DFT results

Cu<sub>2</sub>HfNd<sub>3</sub>O<sub>28</sub>PS<sub>3</sub>Te<sub>4</sub> (P1, no. 1) by HSE06 -> unit cell volume (Z = 1) 589.3 Å³
NaORb (P4/nmm, no. 129) by rev-vdW-DF2 -> unit cell volume 108.1 Å³, number of formula units Z 2